HoBCO (Ba2HoCu3O7) by HSE06 (remark: 4f levels left out) => theoretical E_g 0.00 eV